Q: What does r²SCAN give for ZrAgAl (Pnma)?
A: The Zr 4d orbital occupancy per atom is 3.1, the band center ε_4d − E_F of occupied Zr states is -1.63 eV, the Ag 4d orbital occupancy per atom is 9.7, the band center ε_4d − E_F of occupied Ag states is -5.60 eV, the Al 3p orbital occupancy per atom is 2.6 and the band center ε_3p − E_F of occupied Al states is -2.46 eV.

Q: What does r²SCAN give for Zr3Ni3PdAs4 (Pm)?
A: The Zr 4d orbital occupancy per atom is 3.1, the band center ε_4d − E_F of occupied Zr states is -3.04 eV, the Ni 3d orbital occupancy per atom is 8.9, the band center ε_3d − E_F of occupied Ni states is -2.21 eV, the Pd 4d orbital occupancy per atom is 9.2 and the band center ε_4d − E_F of occupied Pd states is -3.75 eV.

Task: estimate the r²SCAN result for Li2YScAg2In2 (P-4m2).
Answer: Y 4d orbital occupancy per atom 2.3, band center ε_4d − E_F of occupied Y states -2.02 eV, Sc 3d orbital occupancy per atom 1.9, band center ε_3d − E_F of occupied Sc states -1.58 eV, Ag 4d orbital occupancy per atom 9.7 and band center ε_4d − E_F of occupied Ag states -5.44 eV

Task: estimate the r²SCAN result for La2Pd6Al (R-3m).
Answer: La 5d orbital occupancy per atom 2.0, band center ε_5d − E_F of occupied La states -3.12 eV, La 4f orbital occupancy per atom 0.2, band center ε_4f − E_F of occupied La states -2.70 eV, Pd 4d orbital occupancy per atom 9.3 and band center ε_4d − E_F of occupied Pd states -3.26 eV

Task: estimate the r²SCAN result for ordered W0.2Mo0.8 (C2/m).
Answer: W 5d orbital occupancy per atom 4.8, band center ε_5d − E_F of occupied W states -3.10 eV, Mo 4d orbital occupancy per atom 5.2 and band center ε_4d − E_F of occupied Mo states -3.02 eV

Task: estimate the r²SCAN result for V2WCr (F-43m).
Answer: V 3d orbital occupancy per atom 3.9, band center ε_3d − E_F of occupied V states -1.51 eV, W 5d orbital occupancy per atom 5.1, band center ε_5d − E_F of occupied W states -2.38 eV, Cr 3d orbital occupancy per atom 5.2 and band center ε_3d − E_F of occupied Cr states -1.70 eV

Task: estimate the r²SCAN+rVV10 result for ThTl4Po4 (C2/m).
Answer: Th 6d orbital occupancy per atom 2.3, DOS-weighted average of E − E_VBM over occupied Th 6d states -2.31 eV, Th 5f orbital occupancy per atom 0.6, DOS-weighted average of E − E_VBM over occupied Th 5f states -0.91 eV, Tl 6s orbital occupancy per atom 1.8 and DOS-weighted average of E − E_VBM over occupied Tl 6s states -5.18 eV

Q: What does r²SCAN+U give for LiCeIn2Cl6 (C2/m)?
A: The Ce 5d orbital occupancy per atom is 1.6, the Ce 4f orbital occupancy per atom is 1.2, the DOS-weighted average of E − E_VBM over occupied Ce 4f states is -0.23 eV, the In 5s orbital occupancy per atom is 1.9, the DOS-weighted average of E − E_VBM over occupied In 5s states is -2.63 eV and the In 5p orbital occupancy per atom is 0.6.

Task: estimate the r²SCAN result for Zr5SnP2 (I4/mcm).
Answer: Zr 4d orbital occupancy per atom 3.2, band center ε_4d − E_F of occupied Zr states -1.82 eV, Sn 5s orbital occupancy per atom 1.3, band center ε_5s − E_F of occupied Sn states -7.94 eV, Sn 5p orbital occupancy per atom 3.1 and band center ε_5p − E_F of occupied Sn states -2.47 eV

Q: What does r²SCAN give for MgAu2Zn5 (Immm)?
A: The Au 5d orbital occupancy per atom is 9.8, the band center ε_5d − E_F of occupied Au states is -5.48 eV, the Zn 3d orbital occupancy per atom is 10 and the band center ε_3d − E_F of occupied Zn states is -7.73 eV.

Task: estimate the r²SCAN result for YNiSn3 (Pbcm).
Answer: Y 4d orbital occupancy per atom 2.2, band center ε_4d − E_F of occupied Y states -2.11 eV, Ni 3d orbital occupancy per atom 8.9, band center ε_3d − E_F of occupied Ni states -2.02 eV, Sn 5s orbital occupancy per atom 1.5 and band center ε_5s − E_F of occupied Sn states -7.25 eV

Task: estimate the r²SCAN result for LiEu4Ti3O12 (P-1).
Answer: O 2p orbital occupancy per atom 4.9 and band center ε_2p − E_F of occupied O states -3.39 eV

Q: What does r²SCAN give for Pd3InBi2 (Cmcm)?
A: The Bi 6s orbital occupancy per atom is 1.8, the band center ε_6s − E_F of occupied Bi states is -11.07 eV, the Bi 6p orbital occupancy per atom is 3.1 and the band center ε_6p − E_F of occupied Bi states is -3.22 eV.

Task: estimate the r²SCAN+rVV10 result for CaLa3Bi4 (Pm-3m).
Answer: La 5d orbital occupancy per atom 2.0, La 4f orbital occupancy per atom 0.2, band center ε_4f − E_F of occupied La states -0.68 eV, Bi 6s orbital occupancy per atom 1.7, band center ε_6s − E_F of occupied Bi states -9.74 eV and Bi 6p orbital occupancy per atom 4.0

Task: estimate the r²SCAN+U result for La4MgTi3O12 (P-1).
Answer: La 5d orbital occupancy per atom 1.2, DOS-weighted average of E − E_VBM over occupied La 5d states -5.42 eV, La 4f orbital occupancy per atom 0.2, DOS-weighted average of E − E_VBM over occupied La 4f states -4.42 eV, Ti 3d orbital occupancy per atom 2.0 and DOS-weighted average of E − E_VBM over occupied Ti 3d states -4.47 eV

Q: What does r²SCAN give for SmRu3B2 (P6/mmm)?
A: The Sm 5d orbital occupancy per atom is 2.1, the band center ε_5d − E_F of occupied Sm states is -2.41 eV, the Ru 4d orbital occupancy per atom is 7.2, the band center ε_4d − E_F of occupied Ru states is -2.55 eV, the B 2p orbital occupancy per atom is 2.3 and the band center ε_2p − E_F of occupied B states is -3.78 eV.